Computed values

Compound  Symmetry  Functional  Result
tetragonal intermetallic HfZr2  I4/mmm, No. 139  optB86b-vdW  unit-cell volume 134.2 Å³; number of atoms in the cell 6; volume per atom 22.37 Å³
tetragonal lanthanum copper antimonide (LaCuSb2)  P4/nmm, No. 129  BLYP  unit cell volume (Z = 2) 218.6 Å³
Ba2AcNbO6  R-3  r2SCAN meta-GGA  cell volume (hexagonal axes) 503.4 Å³; number of formula units Z 3
monoclinic indium gallium nitride (InGa4N5)  Cm, No. 8  MACE-MPA-0 (machine-learned potential)  unit-cell volume (20 atoms) 248.3 Å³
orthorhombic CO2  Pbcn, No. 60  DFT-LDA  unit cell volume (12 atoms) 147.8 Å³
monoclinic cobalt palladium silicide (CoPdSi2)  P21, No. 4  MACE-MPA-0 (machine-learned potential)  volume of the conventional unit cell (Z = 2) 98.81 Å³
trigonal SnSiGe2  P-3m1, No. 164  DFT (PBEsol)  unit-cell volume 199.2 Å³; number of formula units Z 2
cubic intermetallic ZrFeRhGa  F-43m, No. 216  MS-B86bl  unit cell volume (Z = 4) 234.2 Å³; volume per atom 14.64 Å³
Li8HfO6  R-3  DFT (PBEsol)  cell volume (hexagonal axes, Z = 3) 393.2 Å³
orthorhombic rubidium silver phosphide (Rb2AgP)  Cmcm, No. 63  r2SCAN+rVV10  unit-cell volume 485.9 Å³; number of formula units Z 4; volume per atom 30.37 Å³
orthorhombic sodium vanadium oxide (Na4V2O7)  P212121, No. 19  r2SCAN meta-GGA  volume of the unit cell 753.5 Å³; number of atoms in the cell 52
tetragonal intermetallic AgIr2Cu  P4/mmm, No. 123  r2SCAN meta-GGA  unit cell volume 57.54 Å³; number of formula units Z 1
hexagonal GeAs  P63mc, No. 186  r2SCAN+D4  unit-cell volume 184.6 Å³; number of formula units Z 4; volume per atom 23.07 Å³
hexagonal intermetallic CrNi2  P63/mmc, No. 194  DFT (PBEsol)  volume of the unit cell 63.64 Å³; number of atoms in the cell 6; volume per atom 10.61 Å³
monoclinic nickel molybdenum oxide (Ni2Mo3O12)  C2/c, No. 15  r2SCAN+U  unit-cell volume (Z = 4) 1058 Å³
tetragonal CuIn2AsSe2  I-4m2, No. 119  r2SCAN meta-GGA  unit cell volume (12 atoms) 310.9 Å³
tetragonal cesium barium uranium selenide (Cs2BaU2Se7)  I4/mmm, No. 139  r2SCAN+rVV10  volume of the unit cell 842.4 Å³; number of atoms in the cell 24; volume per atom 35.10 Å³
CsCl-type KH  Pm-3m, No. 221  r2SCAN meta-GGA  volume of the conventional unit cell 38.12 Å³; number of formula units Z 1
monoclinic K2SnCSiO7  P21/m, No. 11  DFT (PBEsol)  volume of the conventional unit cell 372.2 Å³; number of formula units Z 2
rhombohedral rubidium tantalum oxide (Rb2Ta15O32)  R-3, No. 148  r2SCAN meta-GGA  cell volume V (hexagonal axes) 1905 Å³; number of atoms in the cell 147; volume per atom 12.96 Å³
monoclinic YAsOSe2  P21/m, No. 11  r2SCAN meta-GGA  volume of the conventional unit cell (Z = 2) 214.8 Å³; volume per atom 21.48 Å³
HfSiS  P4/nmm  DFT (PBEsol)  unit-cell volume 97.06 Å³; number of formula units Z 2
Cs3Mo2F9  R3m  r2SCAN+U  unit cell volume (hexagonal axes) 841.3 Å³; number of atoms in the cell 42
monoclinic Ag2In2GeSe6  Cc, No. 9  HSE06 hybrid DFT  unit cell volume (44 atoms) 1202 Å³